Simulation summary

| Formula | Space group | Theory | Remark | Formation enthalpy [eV per atom] |
|---|---|---|---|---|
| BaHg(SeO$_3$)$_2$ | #148 | r2SCAN | - | -1.33 |
| YGa4 | Imma | HSE06 | doubtful: it includes the strain energy of another functional's geometry | -0.46 |
| LuCr$_4$Am$_3$O$_{12}$ | #6 | r2SCAN+U | - | -2.96 |
| BiS | #164 | r2SCAN+rVV10 | - | -0.34 |
| Ga6N | Immm | HSE06 | - | 0.08 |
| CuNCO | #63 | MS0 | doubtful: it includes the strain energy of another functional's geometry | 0.47 |
| AuGa$_4$Te$_7$ | #31 | r2SCAN+rVV10 | - | -0.24 |
| SrLa$_3$Al$_4$O$_{12}$ | #123 | r2SCAN | - | -3.43 |
| RbNaMgCdBi$_2$ | #25 | SCAN+rVV10 | doubtful: it includes the strain energy of another functional's geometry | -0.42 |
| Rb2CdNiCl6 | R-3m | r2SCAN+U+rVV10 | - | -1.64 |
| Nb$_2$PtS$_4$Se$_2$ | #156 | rVV10 | - | -0.81 |
| NaWSi$_2$ | #139 | r2SCAN | - | -0.02 |